C18H22Cl4N6O4Pt [P-1] by r2SCAN + spin-orbit coupling -> r2SCAN gap with the coupling 2.18 eV
K$_{2}$PdBrCl$_{3}$ [No. 38] by r2SCAN + spin-orbit coupling -> r2SCAN gap with the coupling 1.49 eV